PBE gives LaIn3 in P63/mmc a density ρ of 7.29 g/cm3, an energy relative to the most stable decomposition products of 5 meV/atom, a crystal binding energy relative to isolated atoms of 3.27 eV atom⁻¹ and a density of states at the Fermi level of 0.43 per eV per atom.
r2SCAN predicts that PdAg2Br6 in P-31c, No. 163 has a density ρ of 5.55 g/cm3 and a crystal binding energy relative to isolated atoms of 2.35 eV atom⁻¹.
r²SCAN+rVV10 gives zircon VLuO4 a density ρ of 6.35 g/cm3, an energy relative to the most stable decomposition products of -204 meV/atom and a crystal binding energy relative to isolated atoms of 6.78 eV atom⁻¹. In experiments on it, the density is 6.266 g/cm³ (zircon-type, single crystal, 296 K, X-ray density, single-crystal X-ray diffraction).
r²SCAN+rVV10 gives La2TeI4 in C2/m a density ρ of 5.78 g/cm3 and a crystal binding energy relative to isolated atoms of 4.17 eV atom⁻¹.